Within r2SCAN+U+rVV10, Br6RbW (C2/c, No. 15) is found to have an average Bader charge of Rb of 0.87 e, an average Bader charge of W of 2.01 e and an average Bader charge of Br of -0.48 e.

Within HSE06, LuCuP2 (P4/nmm) is found to have a formation energy per atom of -0.93 eV per atom.

B2S4Sr (P21/c, No. 14) (at 600 K) was studied in r2SCAN, where its cubic anharmonic force as a percentage of the harmonic force at classical thermal displacements equals 21, its four-phonon share of heat-carrying phonon scattering in per cent equals 14 and its percentage contribution of tunneling to thermal conductivity equals 30.

Within r2SCAN, BiF4Li (I41/a, No. 88) is found to have a rigidity modulus of 26.6 GPa, an E-modulus of 71.7 GPa, a ν of 0.35, a density ρ of 6.22 g/cm3, a bulk modulus under hydrostatic loading of 77.3 GPa and a universal anisotropy of 0.81.

Within r2SCAN+rVV10, SrCaMgBi2 (Cmc21) is found to have an energy above the convex hull of 0.0 meV per atom, a cohesive energy per atom of 3.18 eV per atom, a density ρ of 5.81 g/cm3 and a formation energy per atom including spin-orbit coupling of -0.938 eV per atom.

Within r2SCAN+rVV10, the NbPd3(001) [I4/mmm]/Mg2NF(001) [I41/amd] interface (remark: this method failed a lab check: work of separation) is found to have a work of interfacial separation of 1.81 J/m^2.

Ca3Ga2Ge2 (C2/m, No. 12) was studied in r2SCAN, where its Ga-site V_zz equals 1.36 ×10²¹ V/m², its gallium electric field gradient (EFG) asymmetry parameter equals 0.97, its magnitude of e²qQ/h at the Ga site equals 5.63 MHz, its maximum gallium nuclear quadrupole resonance (NQR) frequency equals 3.22 MHz, its Ge-site V_zz equals 10.2 ×10²¹ V/m² and its germanium electric field gradient (EFG) asymmetry parameter equals 0.33.

A potassium-on-sodium antisite defect in GaK6Na3Sb4 (P63/mmc, No. 194) (in the growth that favours it most) was studied in r2SCAN+rVV10 with HSE06 band edges, where its defect formation energy with E_F halfway between the VBM and CBM equals 0.03 eV.